Computed values

When monoclinic Pt6Rh2CoSc3 (C2/m, #12) is calculated with optB88-vdW (remark: another spin order may be lower), the magnetic moment is 1.64 μB per formula unit. When ScOsGaAl (P4/nmm) is calculated with r²SCAN, the net magnetic moment is 0.00 μB per formula unit. We ran r²SCAN on HgIn4As5 (I-4) and found that its total spin moment is 0.00 μB per formula unit. When monoclinic In2Cu2O5 (P2/c, #13) is calculated with r²SCAN, the magnetic moment per formula unit is 0.00 μB. We ran HSE on monoclinic HgIO3 (C2/m, #12) and found that its total spin moment is 0.00 μB per formula unit. We ran r²SCAN on monoclinic Ta3K2Cl9 (C2/m, #12) and found that its magnetic moment per formula unit is 0.00 μB. When D022 vanadium trialuminide is calculated with revPBE, the net magnetic moment is 0.00 μB/formula unit. When glaserite-type V2LuRb3O8 is calculated with r²SCAN+rVV10, the net moment per formula unit is 0.00 μB. We ran r²SCAN on cubic Zr3MgN (Pm-3m, #221) and found that its net moment is 0.00 μB per formula unit. We ran r²SCAN on orthorhombic boron oxyfluoride (BOF) (Pca2_1, #29) and found that its total magnetic moment is 0.00 μB per formula unit. When cubic SnRh2Mg (Fm-3m, #225) is calculated with r²SCAN, the magnetic moment is 0.00 μB per formula unit. When tetragonal USbS (P4/nmm, #129) is calculated with HSE, the net moment is 2.92 μB per formula unit. When tetragonal In4Pd15Cr (P4/mmm, #123) is calculated with r²SCAN, the net moment per formula unit is 0.00 μB. We ran TPSS on Na2Mn3VO8 (R-3m) (remark: another spin order may be lower) and found that its net moment is 10.05 μB/formula unit. When orthorhombic MnSr3N3 (Cmcm, #63) is calculated with DFT-LDA, the total spin moment is 0.00 μB/formula unit. When orthorhombic PdHf (Cmcm, #63) is calculated with r²SCAN, the magnetic moment per formula unit is 0.00 μB. We ran r²SCAN on LiBe4H4(BH4)5 (P-4) and found that its net magnetic moment is 0.00 μB per formula unit. We ran DFT-LDA on rhombohedral CrTa2C2 (R-3m, #166) (remark: another spin order may be lower) and found that its magnetic moment per formula unit is 1.28 μB. We ran r²SCAN on Pr3Pd6Sb5 (Pmmn) (remark: 4f moments left out) and found that its total spin moment is 0.00 μB/formula unit. We ran HSEsol on Mg6Cd23SnSe30 (P1) and found that its magnetic moment per formula unit is 0.00 μB. When hexagonal RuCoNb (P6_3/mmc, #194) is calculated with r²SCAN, the net magnetic moment is 0.00 μB per formula unit. When rhombohedral CrBiS3 (R3c, #161) is calculated with r²SCAN+rVV10, the net moment per formula unit is 3.0 μB. We ran r²SCAN on tetragonal Sm2Pr3Ge3 (P4/m, #83) (remark: 4f moments left out) and found that its total spin moment per formula unit is 2.74 μB. We ran r²SCAN+rVV10 on hexagonal Ag2Mg3Sr (P6/mmm, #191) and found that its net magnetic moment is 0.00 μB per formula unit. When orthorhombic BiAgKRb (Ama2, #40) is calculated with r²SCAN+rVV10, the net magnetic moment is 0.00 μB per formula unit. We ran r²SCAN on Ba2LuBiO6 (I4/m) and found that its magnetic moment per formula unit is 0.00 μB. We ran GGA-PBE on tetragonal NiPtFeMo (P4mm, #99) (remark: another spin order may be lower) and found that its net moment is 3.37 μB/formula unit. When NiNb2O6 (P321) is calculated with r²SCAN+U, the magnetic moment per formula unit is 0.00 μB. We ran r²SCAN+rVV10 on K2NiF4-type potassium tetrafluoromanganate(II) and found that its total spin moment is 0.00 μB per formula unit. We ran GGA-PBE on tetragonal Cr4ZrN5 (I4/mmm, #139) (remark: another spin order may be lower) and found that its net moment per formula unit is 10.49 μB. When Hf4TaBC4 (I4/m) is calculated with r²SCAN, the magnetic moment is 0.00 μB per formula unit. We ran r²SCAN+U on orthorhombic rubidium ferrite (RbFeO2) (P2_12_12_1, #19) and found that its total magnetic moment is 0.00 μB/formula unit.